Calculated properties

Formula; Space group; Case; Functional; Remark; Formation energy [eV]
Co2PtNiAl4; R-3m; neutral Al-on-Pt antisite, 32-atom cell, from the pure elements; DFT-HSE06; doubtful: it includes the strain energy of another functional's geometry; 3.54
orthorhombic Pd2Sc5As; No. 69; neutral missing palladium atom (V_Pd), vs. pure elements, 32 atoms/cell; DFT-PBEsol; -; 2.44
monoclinic Pt2Se3; No. 12; neutral missing platinum atom (V_Pt) (next to 6 Se), 30-atom simulation cell, Se-rich chemical potentials; r²SCAN-L; doubtful: it includes the strain energy of another functional's geometry; 2.10
Sc2ZrN3; P-3m1; neutral Zr vacancy, Zr-rich; DFT-r2SCAN; -; 4.03
hexagonal GaZr4N3; No. 194; neutral missing gallium atom (V_Ga), vs. pure elements, 48 atoms/cell; DFT-PBEsol; -; 3.12
Ca3Cu2Al7; R-3m; neutral Ca vacancy, site 6c at 0 0 0.14, Ca-rich; DFT-r2SCAN; -; 2.31
orthorhombic Ga4PAsSb2; No. 38; neutral gallium self-interstitial (Ga_i), vs. pure elements, 32 atoms/cell; DFT-HSE06; doubtful: it includes the strain energy of another functional's geometry; 2.36
hexagonal Sc4C2SbP; No. 187; neutral antimony self-interstitial (Sb_i), vs. pure elements, 32 atoms/cell; DFT-PBEsol; -; 1.13
tetragonal WTaGe2Si2; No. 123; neutral silicon-on-germanium antisite (Si_Ge), vs. pure elements, 24 atoms/cell; r²SCAN+SOC; doubtful: it includes the strain energy of another functional's geometry; -0.46
tetragonal CuNiZr4; No. 124; neutral missing zirconium atom (V_Zr), vs. pure elements, 24 atoms/cell; BEEF-vdW; doubtful: it includes the strain energy of another functional's geometry; 2.29
monoclinic NiIrSe4; No. 12; neutral missing selenium atom (V_Se) (next to 2 Ir and 1 Ni), vs. pure elements, 36 atoms/cell; PET-OMat-S (machine-learned potential); doubtful: it includes the strain energy of another functional's geometry; 1.46
triclinic MoO3; No. 1; neutral missing oxygen atom (V_O) (site 12 of 12), 32-atom simulation cell, Mo-rich chemical potentials; DFT-HSE06; doubtful: it includes the strain energy of another functional's geometry; 0.26